Simulation summary

EuGeF₆ in #225 by HSE06 -> calculated min. direct gap 2.44 eV